Formula  Symmetry  Functional  Result
Ca$_{2}$Sb$_{2}$O$_{7}$ (calcium pyroantimonate)  P$\bar{1}$  GGA-PBEsol  unit cell volume 326.4 Å³; number of formula units Z 2; volume per atom 14.83 Å³
Hf2Ir3Ni3  Pmmm  r²SCAN  volume of the conventional unit cell 112.7 Å³; number of formula units Z 1
Hf$_{7}$O$_{11}$N$_{2}$  C2/m  GGA-PBE  unit cell volume (40 atoms) 568.4 Å³
Co$_{8}$OsO$_{4}$(SO$_{4}$)$_{7}$  Pm  HSE  unit cell volume 556.3 Å³; number of atoms in the cell 48; volume per atom 11.59 Å³
GaBP$_{2}$  P$\bar{4}$m2  GGA-PBEsol  volume of the conventional unit cell 61.86 Å³; number of formula units Z 1
EuRh$_{2}$P$_{2}$  I4/mmm  r²SCAN  volume of the conventional unit cell (10 atoms) 159.7 Å³
Pt5AlGe  P4/mmm  r2SCAN+SOC  cell volume V 108.6 Å³; number of formula units Z 1
ZrWMo$_{2}$N$_{4}$  P$\bar{3}$m1  GGA-PBE  unit cell volume (8 atoms) 85.50 Å³; volume per atom 10.69 Å³
MgHg$_{6}$  R$\bar{3}$  r²SCAN  unit-cell volume (hexagonal axes, 21 atoms) 521.0 Å³
CoPbGe2O7  Cmcm  PBE+U  unit-cell volume 645.9 Å³; number of atoms in the cell 44
GeSb2Se4  R-3m  r2SCAN+rVV10  cell volume V (hexagonal axes, 21 atoms) 545.8 Å³
BaB$_{6}$ (barium hexaboride)  Pm$\bar{3}$m  PET-OMat-S (machine-learned potential)  cell volume 78.16 Å³; number of formula units Z 1
BeGeAs$_{2}$  Pmc2$_{1}$  r²SCAN  volume of the unit cell (8 atoms) 158.2 Å³; volume per atom 19.77 Å³
Pt$_{5}$B$_{2}$  C2/c  r2SCAN+rVV10  volume of the conventional unit cell 371.8 Å³; number of atoms in the cell 28; volume per atom 13.28 Å³
laitakarite (Bi$_{4}$Se$_{3}$)  -  PET-OMAD-S (machine-learned potential)  unit-cell volume (hexagonal axes, Z = 3) 620.6 Å³
Ti2V2SiC2  C2/m  r²SCAN  cell volume V 185.7 Å³; number of formula units Z 2; volume per atom 13.26 Å³